Calculated properties

crystal; space group; theory; remark; result
Fe2Co2Al2O9 (iron cobalt aluminum oxide); Pbam; PBE+U; -; "cell volume V 357.3 Å³; number of formula units Z 2"
SnP2O6; C2; DFT (PBE); -; unit-cell volume (36 atoms) 982.4 Å³
Cs2MgGe3Se8; P212121; r2SCAN0; -; "unit cell volume 1825 Å³; number of formula units Z 4"
Ca2MgCrO6; I4/m; PET-MAD-S 1.6 (machine-learned potential); -; "cell volume V 215.0 Å³; number of formula units Z 2; volume per atom 10.75 Å³"
ZnBeSe2; Pmn21; HSEsol; -; "cell volume V 466.3 Å³; number of formula units Z 6"
InAlSiO4; R3c; DFT (r2SCAN); -; "unit cell volume (hexagonal axes, Z = 18) 2089 Å³; volume per atom 16.58 Å³"
In3BAsSb3; Pm; DFT (PBEsol); -; "volume of the unit cell 227.1 Å³; number of atoms in the cell 8; volume per atom 28.39 Å³"
Zn4Te3O; P-43m; DFT (PBEsol); -; cell volume V (8 atoms) 184.4 Å³
Fe5Al3 intermetallic; Cmmm; DFT (r2SCAN); doubtful: it relaxed to a cell whose proportions differ from the given one's by over 8%; "unit-cell volume (Z = 2) 201.1 Å³; volume per atom 12.57 Å³"
NiAs-type ZrTe; -; DFT (PBEsol); -; "unit cell volume 92.76 Å³; number of formula units Z 2"
iodargyrite (AgI); -; vdW-DF3-opt2; -; "conventional cell volume 139.1 Å³; number of formula units Z 2; volume per atom 34.77 Å³"
K3VF8 (potassium vanadium fluoride); Cmcm; PBE+U; -; "volume of the conventional unit cell 963.4 Å³; number of formula units Z 4"